Simulation summary

1. K₃AlO₃ (C2/m): r²SCAN cell volume V (Z = 4) 480.2 Å³
2. Tl2MoO2F4 (Ama2): r²SCAN cell volume V (36 atoms) 605.5 Å³
3. hexagonal-diamond germanium: PET-MAD-S 1.6 (machine-learned potential) cell volume V (4 atoms) 92.12 Å³, volume per atom 23.03 Å³
4. tetragonal lanthanum oxide chloride (P4/nmm): GGA-PBEsol cell volume V (Z = 2) 115.4 Å³, volume per atom 19.23 Å³
5. BaYb₂NiO₅ (Immm): MACE-MPA-0 (machine-learned potential) cell volume V 238.0 Å³, number of formula units Z 2
6. beta-bismuth orthotantalate: WC cell volume V 321.6 Å³, number of formula units Z 4
7. YNi₄GaAl₂ (R3̄m): r²SCAN cell volume V (hexagonal axes) 343.5 Å³, number of atoms in the cell 24
8. Li3BaHoO4 (Pnma): r²SCAN cell volume V 434.9 Å³, number of atoms in the cell 36, volume per atom 12.08 Å³